compound  symmetry  case  functional  remark  result
ZnCr2O4  Fd-3m  -  MS2  -  shear modulus (isotropic average) 73.5 GPa; isotropic Young's modulus 196 GPa; effective isotropic Poisson ratio 0.337; elastic tensor component C11 276 GPa; elastic tensor component C12 163 GPa; elastic tensor component C13 163 GPa
scandium platinum silicide ScPt2Si  Cmcm  electron carriers  r2SCAN + spin-orbit coupling  The undoped crystal's own electrons and holes change the coefficient by 10 μV/K or more up to 10²¹ per cm³ at 300 K, up to 10²¹ at 600 K and up to 10²¹ at 900 K, and the second set's often at heavier doping and lower temperature too. Those values, of which some even have their sign reversed, hang on the overlap, and on giving electrons and holes the same relaxation time  thermopower at 900 K for a doping level of 1e+18 cm⁻³ 7 μV/K; thermopower at 900 K for a doping level of 1e+19 cm⁻³ 7 μV/K; thermopower at 900 K for a doping level of 1e+20 cm⁻³ 7 μV/K; thermopower at 900 K for a doping level of 1e+21 cm⁻³ 7 μV/K